CdHg2Se3 (P3m1) | DFT-HSE06 | calculated minimum direct band gap 0.274 eV
SrCa2F6 (P-31m) | DFT (LDA) | calculated minimum direct band gap 6.670 eV
Al7PAs2Sb4 (R3m) | DFT (LDA) | calculated minimum direct band gap 0.309 eV
beta-beryllium oxide, uniaxial strain ∥ [100]: -2% | DFT-r2SCAN | calculated minimum direct band gap 8.155 eV [experiment: unstrained BeO (P63mc): band gap = 10.5 eV]